DFT results

Compound & Space group & Method & Result \\
\hline
NaIrTe4 & P2_1/c, monoclinic & r2SCAN & unit cell volume (12 atoms) 324.1 Å³ \\
KMgCuS2 & P2/c, monoclinic & HSE06 & unit cell volume 243.0 Å³; number of formula units Z 2 \\